{"compound": "rhombohedral Al6GeRh6Si2", "space_group": "#148", "method": "HSE06", "density of states N(E) averaged over approximately EF ± 0.4 eV [states/eV per atom]": 0.316, "mixing enthalpy with respect to P-3m1 Rh2Al2Si and P-3m1 Rh2Al2Ge [meV per atom]": 1.175}
{"compound": "cubic Nb15Ti", "space_group": "#221", "system": "neutral Nb vacancy (site 4 of 4), periodic cell with 32 atoms", "method": "r2SCAN+D3(BJ)-ATM", "density of states N(E) averaged over approximately EF ± 0.4 eV [states/eV per atom]": 1.245}
{"compound": "tetragonal NbRu4VZn2", "space_group": "#123", "system": "1:1 superlattice", "method": "AM05", "density of states N(E) averaged over approximately EF ± 0.4 eV [states/eV per atom]": 0.667}
{"compound": "SrNi3Al2", "space_group": "P6/mmm", "method": "OFR2", "density of states N(E) averaged over approximately EF ± 0.4 eV [states/eV per atom]": 0.451}
{"compound": "HfTi4N4", "space_group": "I4/m", "system": "neutral Ti-on-Hf antisite, 36-atom cell", "method": "OFR2", "density of states N(E) averaged over approximately EF ± 0.4 eV [states/eV per atom]": 0.476}
{"compound": "rhombohedral N3NbTa5", "space_group": "#146", "system": "Sb at the Ta position (site 3 of 3), 1 in every 20 substituted", "method": "r2SCAN+SOC", "density of states N(E) averaged over approximately EF ± 0.4 eV [states/eV per atom]": 0.442}
{"compound": "orthorhombic Ge4La2Ni3Rh", "space_group": "#21", "method": "GAM", "density of states N(E) averaged over approximately EF ± 0.4 eV [states/eV per atom]": 0.676}
{"compound": "trigonal MoS8Ta2W", "space_group": "#156", "system": "neutral antisite S on the W sublattice, periodic cell with 48 atoms", "method": "v2-sregTM", "density of states N(E) averaged over approximately EF ± 0.4 eV [states/eV per atom]": 0.411}
{"compound": "orthorhombic C3Hf4O", "space_group": "#65", "system": "neutral C vacancy (site 1 of 2), periodic cell with 32 atoms", "method": "MS-PBEl", "density of states N(E) averaged over approximately EF ± 0.4 eV [states/eV per atom]": 0.267}
{"compound": "trigonal CSi2Sn9", "space_group": "#156", "method": "r2SCAN", "density of states N(E) averaged over approximately EF ± 0.4 eV [states/eV per atom]": 0.184}
{"compound": "tetragonal CuLa4Zn", "space_group": "#123", "method": "HSE06", "density of states N(E) averaged over approximately EF ± 0.4 eV [states/eV per atom]": 0.916}
{"compound": "Rh2PdZn3", "space_group": "P4/mmm", "system": "neutral H interstitial, 24-atom cell", "method": "r2SCAN", "density of states N(E) averaged over approximately EF ± 0.4 eV [states/eV per atom]": 0.356}
{"compound": "hexagonal Ca2CuP2Pd", "space_group": "#187", "method": "HSE06", "remark": "doubtful", "density of states N(E) averaged over approximately EF ± 0.4 eV [states/eV per atom]": 0.177}
{"compound": "BaSrMg2Ag2", "space_group": "Fmm2", "method": "LAK", "density of states N(E) averaged over approximately EF ± 0.4 eV [states/eV per atom]": 0.619}
{"compound": "rhombohedral Cu3IrMg2", "space_group": "#166", "method": "HISS", "density of states N(E) averaged over approximately EF ± 0.4 eV [states/eV per atom]": 0.290}
{"compound": "CoNiSi2", "space_group": "P21", "method": "PBEsol", "density of states N(E) averaged over approximately EF ± 0.4 eV [states/eV per atom]": 0.360}
{"compound": "Ba3LaFe2O9", "space_group": "P-3m1", "method": "r2SCAN+rVV10", "density of states N(E) averaged over approximately EF ± 0.4 eV [states/eV per atom]": 0.146, "electron spin polarization in an energy window around EF [%]": 83.56, "maximum atom-resolved spin moment [μB]": 2.980}
{"compound": "LaYSc6", "space_group": "P-6m2", "system": "Zr substituting for Sc (site 2 of 2), 16.7% Zr", "method": "HLE17", "density of states N(E) averaged over approximately EF ± 0.4 eV [states/eV per atom]": 1.851}
{"compound": "cubic Au2HfIn", "space_group": "#225", "system": "Cd at the In position, 1 in every 8 substituted", "method": "r2SCAN+SOC", "density of states N(E) averaged over approximately EF ± 0.4 eV [states/eV per atom]": 0.273}
{"compound": "rhombohedral GeS3Se3Y8", "space_group": "#166", "system": "neutral S vacancy, periodic cell with 30 atoms", "method": "HSE06", "density of states N(E) averaged over approximately EF ± 0.4 eV [states/eV per atom]": 0.397}
{"compound": "tetragonal BiTi7", "space_group": "#139", "method": "r2SCAN+SOC", "density of states N(E) averaged over approximately EF ± 0.4 eV [states/eV per atom]": 1.212}
{"compound": "trigonal NbPt4S6Se4", "space_group": "#156", "system": "+1.6% strain applied along the [11-20] axis", "method": "PBEsol", "density of states N(E) averaged over approximately EF ± 0.4 eV [states/eV per atom]": 0.239}
{"compound": "orthorhombic Ag3AlLa2", "space_group": "#69", "system": "+4.5% shear deformation between [001] and [010]", "method": "HSE06", "density of states N(E) averaged over approximately EF ± 0.4 eV [states/eV per atom]": 0.648}
{"compound": "orthorhombic CuNbNi6", "space_group": "#65", "method": "vdW-DF-cx", "density of states N(E) averaged over approximately EF ± 0.4 eV [states/eV per atom]": 1.232}
{"compound": "HfV8Mo3", "space_group": "P3m1", "system": "neutral Mo vacancy (next to 4 Mo and 12 V), 36-atom cell", "method": "PBEsol", "density of states N(E) averaged over approximately EF ± 0.4 eV [states/eV per atom]": 1.069}
{"compound": "Mo3GaC2", "space_group": "P63/mmc", "system": "on the lattice of Cr3GaC2", "method": "HSE06", "density of states N(E) averaged over approximately EF ± 0.4 eV [states/eV per atom]": 0.469}
{"compound": "orthorhombic Ba2P3Pd3", "space_group": "#71", "method": "HSE06", "density of states N(E) averaged over approximately EF ± 0.4 eV [states/eV per atom]": 0.253}
{"compound": "tetragonal IrNb2Ta", "space_group": "#131", "method": "PBEsol", "density of states N(E) averaged over approximately EF ± 0.4 eV [states/eV per atom]": 0.700}
{"compound": "tetragonal AsCa4Cu4Sb3", "space_group": "#107", "method": "r2SCAN", "density of states N(E) averaged over approximately EF ± 0.4 eV [states/eV per atom]": 0.101, "highest zone-center phonon frequency of the computed cell [cm^-1]": 210.3, "mixing enthalpy with respect to P4/nmm CaCuAs and P4/nmm CaCuSb [meV per atom]": 4.262}
{"compound": "In5AsSb4", "space_group": "C2/m", "system": "neutral Sb vacancy (site 1 of 2), 30-atom cell", "method": "HSE06", "density of states N(E) averaged over approximately EF ± 0.4 eV [states/eV per atom]": 0.427}
{"compound": "monoclinic Ca4Ni3RuZn2", "space_group": "#8", "method": "r2SCAN", "density of states N(E) averaged over approximately EF ± 0.4 eV [states/eV per atom]": 0.587, "highest zone-center phonon frequency of the computed cell [cm^-1]": 227.2, "mixing enthalpy with respect to Immm Ca2ZnNi2 and Immm Ca2ZnRu2 [meV per atom]": 19.25}
{"compound": "orthorhombic CoCu2GaSe4", "space_group": "#42", "system": "two-up, one-down spin sequence", "method": "vdW-DF2", "density of states N(E) averaged over approximately EF ± 0.4 eV [states/eV per atom]": 0.509, "electron spin polarization in an energy window around EF [%]": 4.41, "maximum atom-resolved spin moment [μB]": 1.727, "E − E(parallel-spin start) [meV per Co atom]": 16.66}